First-principles data

hexagonal Ta2Co3Ga (P63/mmc, #194) was studied in r²SCAN, where its average Bader charge of Ta equals 0.84 e, its average Bader charge of Co equals -0.42 e and its average Bader charge of Ga equals -0.41 e.
A complex of Si-site Ge and Si-site Mg in beta-silicon nitride was studied in HSE06, where its pair binding energy for neutral pair from neutral constituents (isolated defects minus complex) equals 0.11 eV.
tetragonal Rb2CuCl4·2H2O (P42/mnm, #136) was studied in r2SCAN+U, where its O–H nearest-neighbor distance equals 0.98 Å, its Cu–O nearest-neighbor distance equals 1.96 Å, its H–Cl nearest-neighbor distance equals 2.13 Å, its Cu–Cl nearest-neighbor distance equals 2.27 Å and its Rb–Cl nearest-neighbor distance equals 3.38 Å.
amorphous SiO2/largely crystalline HfO2 with a mixed oxide layer of 75% Lu and 25% Pm was studied in r2SCAN with HSE06's opening (remark: a learned potential made the glass; 4f levels left out), where its calculated slab bandgap equals 4.943 eV.
Within LDA, orthorhombic CsKAu2F8 (Imm2, #44) (remark: doubtful: it includes the strain energy of another functional's geometry) is found to have a ΔEf of -1.91 eV/atom.
monoclinic Sn6As2Te3Se (C2/m, #12) was studied in r2SCAN+rVV10 (remark: metallic, and in good metals electrons carry most of the heat), where its Pugh's ratio B/G equals 2.35, its P-wave velocity VP equals 3.65 km s⁻¹, its shear sound velocity equals 1.90 km s⁻¹, its mean sound speed equals 2.13 km s⁻¹, its Debye temperature TD equals 209 K and its κ_min equals 0.45 W/m·K.
V2Ni6Ir (C2/m) was studied in r²SCAN, where its electronic density of states N(EF) with SO coupling equals 0.96 per eV per atom and its atomisation energy per atom including spin-orbit effects equals 5.00 eV/atom.
tetragonal Mg2SiSe4 (I-42m, #121) was studied in r2SCAN+rVV10, where its DOS effective mass md* of the conduction band equals 0.98 m₀, its conduction band effective density of states Nc at room temperature equals 2.5e+19 per cm³, its energy of the next conduction band above the lowest one equals 0.18 eV, its effective mass (holes) equals 1.5 m₀, its effective hole mass for density of states calculations equals 4.6 m₀ and its Nv at room temperature equals 2.4e+20 per cm³.
tetragonal NaMgSbO4 (I-4, #82) (P = 20 GPa) was studied in HSE06, where its calculated VBM–CBM gap equals 3.78 eV.
cubic Ti2CoMg (F-43m, #216) (keeping the Mn2CoMg lattice) was studied in PBEsol+DMFT, where its largest lasting magnetic moment of any d shell in the paramagnetic regime equals 0.731 μ_B, its largest instantaneous d-shell magnetic moment equals 1.830 μ_B and its quasiparticle mass renormalisation equals 1.496.
Within r²SCAN, Hg2Nb2O7 pyrochlore (remark: has imaginary modes) is found to have a most negative phonon frequency of -108 cm-1 and a highest lattice vibrational frequency of 884 cm-1.
P-type conduction in rhombohedral Sr2Ca(AsO4)2 (R-3m, #166) was studied in HSE06 + spin-orbit coupling, where its peak thermoelectric power factor per relaxation time at room temperature equals 16 ×10¹⁰ W/(m K² s), its peak thermoelectric power factor per relaxation time at 600 K equals 29 ×10¹⁰ W/(m K² s) and its peak thermoelectric power factor per relaxation time at 900 K equals 33 ×10¹⁰ W/(m K² s).
orthorhombic Ga2CrPuO8 (Cmmm, #65) was studied in r²SCAN, where its energy above the ground-state hull equals 126 meV/atom, its cohesion energy equals 5.14 eV/atom, its volumetric mass density equals 7.24 g/cm3 and its ΔEf with SOC equals -2.250 eV/atom.
Within r2SCAN shifted to the HSE06 gap, monoclinic K3Li2ZnF8 (C2/m, #12) is found to have a calculated energy difference ΔE (absorption onset minus band gap) of 0.02 eV, a direct absorption onset at α = 10 μm⁻¹ of 2.69 eV, an α_direct at λ = 589 nm of 0.00 per μm and a maximum theoretical PV efficiency for a 0.5-micrometer-thick absorber (direct absorption only) of 6.1 %.
monoclinic Zr3Ni4Al2 (C2/m, #12) was studied in r²SCAN, where its volume-specific absorption cross-section σ_abs/V of a small sphere in H₂O (400–700 nm) equals 16 μm²/μm³ and its volume-specific absorption cross-section σ_abs/V of a small sphere in H₂O (700–1350 nm) equals 5.1 μm²/μm³.
monoclinic Ag4SeF (P21/m, #11) was studied in HSE06, where its calculated VBM–CBM gap equals 0.00 eV.